Computed values

| compound | space group | method | result |
|---|---|---|---|
| BaSrNiSbO6 | F-43m | TM | cell volume V 500.4 Å³; number of atoms in the cell 40 |
| B20 RuGe | - | OFR2 | cell volume V 113.4 Å³; number of atoms in the cell 8 |
| NaYSSe | R3m | DFT (r2SCAN) | cell volume V (hexagonal axes, Z = 3) 288.2 Å³ |
| Li2TlAsI6 | R-3 | DFT-PBEsol | cell volume V (hexagonal axes) 1075 Å³; number of formula units Z 3 |